Calculations on NiSi (nickel monosilicide) [Pmmn] with PET-OMAD-S (machine-learned potential) yield a lowest zone-centre optic mode frequency (negative when imaginary) of 181.8 cm⁻¹, an average linear CTE at 300 K of 13.99 ppm/°C, a thermodynamic Grüneisen parameter γ<sub>th</sub> at 300 K of 2.230, a constant-pressure heat capacity (Cp) at 300 K of 44.98 J/(mol K) and an entropy at 298.15 K of 47.96 J/(mol K). As measured, NiSi (Pnma) has a linear thermal expansion coefficient of 12 10⁻⁶/K (approximate average for polycrystalline thin film), a heat capacity of 45.63 J/(mol K) (293 K) and a standard entropy of 44.4 J/(mol K) (298 K).